crystal, symmetry, case, functional, remark, result, lab value
BiSrLi, "Pnma, no. 62", at 600 kelvin, r2SCAN+rVV10, -, frequency below which phonons contribute 50% of κ_L in 100 nm grains 46 1/cm; frequency below which phonons contribute 90% of κ_L in 100 nm grains 76 1/cm, -
Rh6CaBaGe4, "P6/mmm, no. 191", -, HSE06 hybrid DFT, -, cell volume per atom 17.6 Å3/atom, -
baddeleyite (zirconia), -, Ga on the Zr site next to N on the O site, HSE06 hybrid DFT, -, metastable (+2/+1) level relative to the valence band maximum 2.74 eV; metastable (+2/+1) level's depth below the conduction band minimum 2.46 eV; metastable (+1/0) level relative to the valence band maximum 2.17 eV; metastable (+1/0) level's depth below the conduction band minimum 3.04 eV; metastable (0/−1) level relative to the valence band maximum 2.60 eV; metastable (0/−1) level's depth below the conduction band minimum 2.61 eV, -
InAsO3, "R3m, no. 160", -, TM, -, cell volume per atom 15.6 Å3/atom, -
Sr2Pt3In5, Cmc21, -, r2SCAN meta-GGA, -, average Bader volume of Sr 18.2 Å3; average Bader volume of Pt 28.1 Å3; average Bader volume of In 22.0 Å3, -
Sc4Pt2Cu, R-3m, -, r2SCAN meta-GGA, -, plasma energy 3.29 eV; root-mean-square Fermi velocity 3.39 ×10⁵ m/s; ρλ 16.5 ×10⁻¹⁶ Ω m²; lowest plasma frequency ω_p 3.17 eV; largest principal value of ω_p 3.35 eV; product of resistivity and electron mean free path along the most favourable axis 16.4 ×10⁻¹⁶ Ω m², -
Ag2TeSe2S, "Cc, no. 9", -, r2SCAN+rVV10, -, cell volume per atom 23.7 Å3/atom, -
trigonal magnesium antimonide(01-11) surface, -, "outermost layer Sb, subsurface Mg, from the bulk band edges", HSE06 hybrid DFT, -, valence band maximum below the vacuum level 5.18 eV, Mg3Sb2 (P-3m1): surface ionisation energy 3.8 eV (photoemission threshold)
HgMgS2, "R-3m, no. 166", -, DFT (PBEsol), -, cell volume per atom 23.9 Å3/atom, -
Zn4AuCu8, "Pmm2, no. 25", -, r2SCAN meta-GGA, -, calculated electronic band gap 0.00 eV, -
TaUK2O6, "Fm-3m, no. 225", -, r2SCAN+U, -, closest Ta–O contact distance 1.99 Å; closest U–O contact distance 2.16 Å; closest K–O contact distance 2.94 Å, -
P4/mbm KAlF4(102) on Pnna BiNbO4(100), -, -, r2SCAN+rVV10, -, work of separation (WoS) 0.609 J/m^2; shortest nearest-neighbor distance across the interface 1.91 Å; interface dipole potential -0.625 eV, -
MoNa5O4N, "Cmcm, no. 63", p-type carriers, r2SCAN+SOC, "The holes are so heavy that they may hop rather than move in bands, which the calculation assumes", absolute Seebeck coefficient S(T = 600 K) at doping level N = 1e+18 cm⁻³ 864 μV K⁻¹; absolute Seebeck coefficient S(T = 600 K) at doping level N = 1e+19 cm⁻³ 665 μV K⁻¹; absolute Seebeck coefficient S(T = 600 K) at doping level N = 1e+20 cm⁻³ 468 μV K⁻¹; absolute Seebeck coefficient S(T = 600 K) at doping level N = 1e+21 cm⁻³ 275 μV K⁻¹, -
Co4Fe3Ge2, "P-3m1, no. 164", -, r2SCAN meta-GGA, -, maximum phonon wavenumber 298 1/cm; centroid of the phonon DOS 210 1/cm; Debye temp. (from avg. phonon frequency) 403 K; largest gap in the phonon spectrum 0 1/cm; phonon zero-point energy E_ZP 39.0 meV per atom; specific isochoric heat capacity c_v at T = 298 K 0.374 J g⁻¹ K⁻¹, -
SrGa2O4 (strontium gallate), "P2_1, no. 4", "antisite Ga on the Sr sublattice, Wyckoff position 2a (0.2, 0, 0.04)", r2SCAN with HSE06 band edges, -, (+1/0) level relative to the valence band maximum 3.33 eV; (+1/0) level's depth below the conduction band minimum 1.47 eV; (0/−1) level relative to the valence band maximum 3.56 eV; (0/−1) level's depth below the conduction band minimum 1.25 eV, -
Th2Fe17H3, R-3m, -, r2SCAN+SOC, -, magnetic anisotropy constant K 6.80 MJ/m³; magnetocrystalline anisotropy (MCA) 0.68 meV per magnetic atom; magnetic anisotropy field H_K 9.6 T; magnetic hardness parameter √(K/(μ₀M_s²)) 1.64; upper bound on (BH)_max 630 kJ/m³; total spin magnetisation (μ₀M_spin) 1.78 T, -
La11Pd4Ga9, Cmmm, -, r2SCAN meta-GGA, -, plasma energy 2.54 eV; root-mean-square Fermi velocity 3.38 ×10⁵ m/s; ρλ 27.9 ×10⁻¹⁶ Ω m²; lowest plasma frequency ω_p 1.38 eV; largest principal value of ω_p 3.75 eV; product of resistivity and electron mean free path along the most favourable axis 13.8 ×10⁻¹⁶ Ω m², -
GaAl2B2N5, Imm2, -, r2SCAN meta-GGA, -, cell volume per atom 8.6 Å3/atom, -
SnAg2SrSe2S2, "C2, no. 5", -, r2SCAN+SOC, "The undoped crystal's own electrons and holes change the coefficient by 10 μV/K or more up to 10¹⁸ per cm³ at 600 K and up to 10¹⁹ at 900 K, and the second set's often at heavier doping and lower temperature too. Those values hang on the gap, and on giving electrons and holes the same relaxation time. r2SCAN usually makes a gap too narrow. HSE06 gives these bands a gap of 0.83 eV", intrinsic conductivity per unit relaxation time (σ/τ) at T = 300 K 0.00075 ×10¹⁸ per Ω m s; intrinsic conductivity per unit relaxation time (σ/τ) at T = 600 K 0.072 ×10¹⁸ per Ω m s; intrinsic conductivity per unit relaxation time (σ/τ) at T = 900 K 0.41 ×10¹⁸ per Ω m s, -
AuSrSi, "I-4m2, no. 119", -, r2SCAN+D3(BJ), -, calculated electronic band gap 0.00 eV, -
ScAlTe3, Ama2, -, r2SCAN+rVV10 shifted to the HSE06 gap, -, long-wavelength refractive index 2.81; high-frequency dielectric constant ε_∞ 7.91; refractive index n (λ = 589 nm) 3.41; Δn (long-wavelength limit) 0.223; birefringence (λ = 589 nm) 0.493; direct-transition absorption onset at α = 1 × 10⁴ cm⁻¹ 1.62 eV, -
NbZnF6, "C2/m, no. 12", -, r2SCAN meta-GGA, has imaginary modes, most imaginary phonon frequency -30 1/cm; maximum phonon wavenumber 672 1/cm; highest LO phonon frequency at Γ 671 1/cm, -
PtP2 (100) [Pa-3] on a LiF (100) [Fm-3m] substrate, -, -, r2SCAN+rVV10, -, work of separation (WoS) 0.292 J/m^2; shortest nearest-neighbor distance across the interface 2.92 Å; interface dipole potential 0.436 eV, -
HgBeS2, "Pmc2_1, no. 26", -, r2SCAN meta-GGA, -, directional harmonic mean hole mass ⟨1/m_h*⟩⁻¹ 0.515 m_0, -